Simulation summary

formula  space group  functional  result
CsPa2S5  No. 71  r²SCAN+rVV10  Pa-site μ_spin magnitude (incl. SOC) 0.41 μB; total spin mag. moment incl. SO coupling 0.90 μB per formula unit
Hf2CoCu  No. 225  r²SCAN  Hf-site μ_spin magnitude (incl. SOC) 0.23 μB; Co-site μ_spin magnitude (incl. SOC) 1.49 μB; total spin mag. moment incl. SO coupling 0.46 μB per formula unit
NpHCl5  No. 15  r²SCAN+rVV10  Np-site μ_spin magnitude (incl. SOC) 2.68 μB; total spin mag. moment incl. SO coupling 2.88 μB per formula unit
Rb2PbNpS4  P2/m  r²SCAN+rVV10  Np-site μ_spin magnitude (incl. SOC) 2.80 μB